S3O8 (P1, #1), gap: HSE06, wavelength: 589, thickness: 500 by an independent-particle absorption spectrum (r2SCAN+rVV10, shifted to HSE06's gap) -> Abbe value 53.4